{"formula": "Ni2F5", "sg": "C2/m", "xc": "r2SCAN+U", "Ni 3d partial density of states at the Fermi level per eV per Ni atom": 0.22, "F 2p partial density of states at the Fermi level per eV per F atom": 0.12}
{"formula": "Ru2ZnSi", "sg": "Cmcm", "xc": "r²SCAN", "Ru 4d partial density of states at the Fermi level per eV per Ru atom": 0.66, "Zn 3d partial density of states at the Fermi level per eV per Zn atom": 0.015, "Si 3p partial density of states at the Fermi level per eV per Si atom": 0.095}
{"formula": "CoPdRhS4", "sg": "Imma", "xc": "r²SCAN", "Co 3d partial density of states at the Fermi level per eV per Co atom": 0.52, "Pd 4d partial density of states at the Fermi level per eV per Pd atom": 0.76, "Rh 4d partial density of states at the Fermi level per eV per Rh atom": 0.45, "S 3p partial density of states at the Fermi level per eV per S atom": 0.39}
{"formula": "Ta3SiN4", "sg": "Pm-3m", "xc": "r²SCAN", "Ta 5d partial density of states at the Fermi level per eV per Ta atom": 0.75, "Si 3p partial density of states at the Fermi level per eV per Si atom": 0.044, "N 2p partial density of states at the Fermi level per eV per N atom": 0.11}
{"formula": "Co3Ge2", "sg": "Cmcm", "xc": "r²SCAN", "Co 3d partial density of states at the Fermi level per eV per Co atom": 0.61, "Ge 4s partial density of states at the Fermi level per eV per Ge atom": 0.021, "Ge 4p partial density of states at the Fermi level per eV per Ge atom": 0.17}
{"formula": "Ta2NbMn", "sg": "P4/mmm", "xc": "r²SCAN", "Ta 5d partial density of states at the Fermi level per eV per Ta atom": 0.49, "Nb 4d partial density of states at the Fermi level per eV per Nb atom": 0.71, "Mn 3d partial density of states at the Fermi level per eV per Mn atom": 0.46}
{"formula": "Pd2Cu3Au", "sg": "Cmmm", "xc": "r²SCAN", "Pd 4d partial density of states at the Fermi level per eV per Pd atom": 0.18, "Cu 3d partial density of states at the Fermi level per eV per Cu atom": 0.12, "Au 5d partial density of states at the Fermi level per eV per Au atom": 0.045}
{"formula": "Ti3Ni2", "sg": "Pmmm", "xc": "r²SCAN", "Ti 3d partial density of states at the Fermi level per eV per Ti atom": 1.05, "Ni 3d partial density of states at the Fermi level per eV per Ni atom": 0.52}
{"formula": "Ba3CaPd2", "sg": "C2/m", "xc": "r2SCAN+rVV10", "Ba 5d partial density of states at the Fermi level per eV per Ba atom": 0.48, "Ca 3d partial density of states at the Fermi level per eV per Ca atom": 0.21, "Pd 4d partial density of states at the Fermi level per eV per Pd atom": 0.031}
{"formula": "Mg8PdAg2", "sg": "C2/m", "xc": "r²SCAN", "Pd 4d partial density of states at the Fermi level per eV per Pd atom": 0.12, "Ag 4d partial density of states at the Fermi level per eV per Ag atom": 0.022}
{"formula": "YbPdZn", "sg": "Pnma", "xc": "r²SCAN", "Yb 5d partial density of states at the Fermi level per eV per Yb atom": 0.50, "Yb 4f partial density of states at the Fermi level per eV per Yb atom": 0.89, "Pd 4d partial density of states at the Fermi level per eV per Pd atom": 0.13, "Zn 3d partial density of states at the Fermi level per eV per Zn atom": 0.006}
{"formula": "CuAu5Ga2", "sg": "Pbam", "xc": "r²SCAN", "Cu 3d partial density of states at the Fermi level per eV per Cu atom": 0.094, "Au 5d partial density of states at the Fermi level per eV per Au atom": 0.079, "Ga 4s partial density of states at the Fermi level per eV per Ga atom": 0.094, "Ga 4p partial density of states at the Fermi level per eV per Ga atom": 0.34}
{"formula": "Sc2Pt3In5", "sg": "Cmc2_1", "xc": "r²SCAN", "Sc 3d partial density of states at the Fermi level per eV per Sc atom": 0.93, "Pt 5d partial density of states at the Fermi level per eV per Pt atom": 0.23, "In 5s partial density of states at the Fermi level per eV per In atom": 0.056, "In 5p partial density of states at the Fermi level per eV per In atom": 0.40}
{"formula": "VPd14Pt", "sg": "P4/mmm", "xc": "r²SCAN", "V 3d partial density of states at the Fermi level per eV per V atom": 1.33, "Pd 4d partial density of states at the Fermi level per eV per Pd atom": 1.13, "Pt 5d partial density of states at the Fermi level per eV per Pt atom": 1.30}
{"formula": "Ca3HfRh4", "sg": "P4/mmm", "xc": "r²SCAN", "Ca 3d partial density of states at the Fermi level per eV per Ca atom": 0.17, "Hf 5d partial density of states at the Fermi level per eV per Hf atom": 0.36, "Rh 4d partial density of states at the Fermi level per eV per Rh atom": 0.37}
{"formula": "La4Bi2N2S", "sg": "C2/m", "xc": "r2SCAN+rVV10", "La 5d partial density of states at the Fermi level per eV per La atom": 0.14, "La 4f partial density of states at the Fermi level per eV per La atom": 0.029, "Bi 6s partial density of states at the Fermi level per eV per Bi atom": 0.012, "Bi 6p partial density of states at the Fermi level per eV per Bi atom": 0.53, "N 2p partial density of states at the Fermi level per eV per N atom": 0.033, "S 3p partial density of states at the Fermi level per eV per S atom": 0.007}